Task: estimate the r2SCAN meta-GGA result for trigonal MgS [P3m1].
Answer: cell volume V (Z = 8) 363.0 Å³

Task: estimate the r2SCAN meta-GGA result for Hf4InGa [C2/m] (remark: doubtful: it relaxed to a cell whose proportions differ from the given one's by over 8%).
Answer: cell volume V (12 atoms) 249.8 Å³

Q: What does r2SCAN+rVV10 give for orthorhombic SrGa2Te4 [Cccm]?
A: The cell volume V (28 atoms) is 918.4 Å³.

Q: What does r2SCAN meta-GGA give for orthorhombic V2Al [Fmmm]?
A: The cell volume V (Z = 4) is 166.6 Å³.